Simulation summary

1. c-Si, complex formed by substitutional aluminum and substitutional tin: hybrid DFT (HSE06) (remark: shallow levels aren't counted) lowest stable charge state -1 e
2. monoclinic HfO2 (P21/c), Lu on Hf's site next to N on O's site: hybrid DFT (HSE06) (remark: shallow levels aren't counted) lowest stable charge state -2 e